With DFT (r2SCAN), we obtain for the O 1s level in monoclinic barium bismuth oxide (C2/m) (reference: IrO2, in space group 136) an electron binding energy with the valence band edge Ev taken as zero of 528.46 eV, a core-electron binding energy shift (ΔCEBE) of -1.54 eV, an initial-state contribution to the core-level shift of -2.15 eV and a final-state relaxation component of ΔBE of 0.61 eV.
Calculations on the Sr_Ag defect in La3AgSiSe7 (P6_3) with hybrid DFT (HSE06) yield a (0/+) level relative to the valence band maximum of 2.31 eV and a (0/+) level's depth below the conduction band minimum of 0.05 eV.
Calculations on Cr2Ni5Rh (Immm) with DFT (r2SCAN) yield a CIE 1976 lightness of 84, a CIELAB a* of -1, a CIE 1976 b* coordinate of 3 and a chroma in the CIE L*a*b* colour space of 4.
Calculations on LiAuO2 (C2/m) with hybrid DFT (HSE06) yield a calculated energy band gap of 3.04 eV.
Calculations on EuIr4In2Ge4 (I-42m) with DFT (r2SCAN) yield a single-crystal elastic constant C11 of 264 GPa, a single-crystal elastic constant C12 of 63.7 GPa, a single-crystal elastic constant C13 of 110 GPa, a single-crystal elastic constant C33 of 247 GPa, a single-crystal elastic constant C44 of 97.0 GPa and a single-crystal elastic constant C66 of 63.0 GPa.
With r2SCAN+U, we obtain for LiUIBr4 (C2/m) a net magnetization of 0.00 μB/atom.
With DFT (r2SCAN), we obtain for Ti2WCo (P4/mmm) a Vzz(Co) of -3.94 ×10²¹ V/m², a ηQ(Co) of 0.00, an unsigned quadrupole coupling constant (QCC) of Co of 40.1 MHz and a highest-frequency Co NQR line of 8.58 MHz.
With r2SCAN+rVV10 with HSE06 band edges, we obtain for Cmc21 Ca3Ti2O7(100) on F-43m BeTe(100) a VBO (Ca3Ti2O7 relative to BeTe) of -3.22 eV and a CBO (Ca3Ti2O7 relative to BeTe) of -1.58 eV.